First-principles data

r²SCAN with HSE06 band edges gives O-site N in pectolite (NaCa2Si3O8(OH)) (2i site at (0.23, 0.59, 0.6)) a number of unpaired spins in charge state +1 of 0.00, a number of unpaired spins in charge state 0 of 1 and a number of unpaired spins in charge state -1 of 0.00. r²SCAN with HSE06 band edges predicts that Sr vacancy in BaSr2AlO4F in I4/mcm (remark: further charges may be stable) has a number of unpaired spins in charge state -1 of 1 and a number of unpaired spins in charge state -2 of 0.00. r²SCAN with HSE06 band edges predicts that a vacant La site in m-LaNbO4 has a number of unpaired spins in charge state +2 of 1, a number of unpaired spins in charge state +1 of 2 and a number of unpaired spins in charge state -3 of 0.00. r²SCAN with HSE06 band edges gives Te vacancy in Te2O5 in P21 (site 2a at 0.14 0 0.38) (remark: further charges may be stable) a number of unpaired spins in charge state +2 of 2, a number of unpaired spins in charge state +1 of 1, a number of unpaired spins in charge state 0 of 0.00 and a number of unpaired spins in charge state -2 of 0.00. r²SCAN+rVV10 with HSE06 band edges predicts that an interstitial Li atom in O5 V2 in Cmcm has a number of unpaired spins in charge state +1 of 0.00 and a number of unpaired spins in charge state 0 of 1. r²SCAN with HSE06 band edges gives Sn-site Sb in Mg1 O3 Sn1 in R3c (remark: further charges may be stable) a number of unpaired spins in charge state +1 of 0.00 and a number of unpaired spins in charge state 0 of 1. r²SCAN with HSE06 band edges gives a vacant O site in high-temperature LaBO3 (Wyckoff position 2e at (0.83, 0.25, 0.88)) a number of unpaired spins in charge state +2 of 0.00, a number of unpaired spins in charge state 0 of 0.00, a number of unpaired spins in charge state -1 of 1 and a number of unpaired spins in charge state -2 of 0.00. r²SCAN with HSE06 band edges predicts that Mg-site Al in dolomite CaMg(CO3)2 has a number of unpaired spins in charge state +1 of 0.00, a number of unpaired spins in charge state -1 of 0.00, a number of unpaired spins in charge state -2 of 1 and a number of unpaired spins in charge state -3 of 0.00. r²SCAN with HSE06 band edges gives a vacant Ge site in orthorhombic ZnGeN2 (remark: further charges may be stable) a number of unpaired spins in charge state +4 of 0.00, a number of unpaired spins in charge state +3 of 1, a number of unpaired spins in charge state +2 of 0.00, a number of unpaired spins in charge state +1 of 1, a number of unpaired spins in charge state 0 of 0.00 and a number of unpaired spins in charge state -2 of 2. r²SCAN with HSE06 band edges gives interstitial Hf in Hf3SiO8 in I-42m (remark: further charges may be stable) a number of unpaired spins in charge state +4 of 0.00, a number of unpaired spins in charge state +2 of 0.00, a number of unpaired spins in charge state +1 of 1 and a number of unpaired spins in charge state 0 of 0.00. r²SCAN with HSE06 band edges gives interstitial Cl in Na6CdCl8 in Fm-3m a number of unpaired spins in charge state +1 of 0.00, a number of unpaired spins in charge state 0 of 1 and a number of unpaired spins in charge state -1 of 0.00. r²SCAN with HSE06 band edges predicts that Si-site Al in B2 Ca1 O6 Si1 in R-3 has a number of unpaired spins in charge state +2 of 1, a number of unpaired spins in charge state +1 of 0.00, a number of unpaired spins in charge state 0 of 1 and a number of unpaired spins in charge state -1 of 0.00.